PET-OMAD-S (machine-learned potential) predicts that defect chalcopyrite zinc indium telluride has a cell volume of 457.2 Å³ and a number of formula units Z of 2. r2SCAN meta-GGA predicts that ordered ZnS₀.₂₅Se₀.₇₅ (No. 156) has a unit cell volume (8 atoms) of 175.5 Å³. MACE-MPA-0 (machine-learned potential) gives Ga₂BiSbSe₈ (No. 65) a cell volume V of 652.6 Å³ and a number of atoms in the cell of 24. r2SCAN meta-GGA gives NaSc₆OsI₁₂ (No. 148) a unit-cell volume (hexagonal axes) of 2084 Å³ and a number of formula units Z of 3.